[r²SCAN+rVV10] Be12PtLa [Fm-3c]: unit cell volume = 1240 Å³, number of atoms in the cell = 112
[r²SCAN+U] MoCr3O6 [R-3]: unit cell volume (hexagonal axes) = 615.0 Å³, number of formula units Z = 6
[r²SCAN+U] Rh2PdCuO6 [Cmmm]: unit cell volume = 219.4 Å³, number of atoms in the cell = 20
[r²SCAN] YZnPO [R-3m]: unit cell volume (hexagonal axes, Z = 6) = 394.1 Å³, volume per atom = 16.42 Å³
[r²SCAN] Ge2N3H [Cmc21]: unit cell volume (Z = 4) = 277.4 Å³, volume per atom = 11.56 Å³
[GGA-PBEsol] yttrium nitride [P63/mmc]: unit cell volume = 67.06 Å³, number of atoms in the cell = 4
[WC] PbCdSSe [P3m1]: unit cell volume = 112.3 Å³, number of formula units Z = 1
[GGA-PBEsol] Cu2AgCo9 [P-1]: unit cell volume = 133.2 Å³, number of formula units Z = 1
[r²SCAN] NiPd8Fe2 [C2/m]: unit cell volume = 313.8 Å³, number of atoms in the cell = 22
[r²SCAN+rVV10] In2Zn3Te6 [C2]: unit cell volume = 693.2 Å³, number of atoms in the cell = 22, volume per atom = 31.51 Å³
[HSE] Er2SbSe [R-3m]: unit cell volume (hexagonal axes, 12 atoms) = 312.5 Å³
[PBEsol+D3] nevskite (bismuth monoselenide): unit cell volume (12 atoms) = 344.3 Å³, volume per atom = 28.69 Å³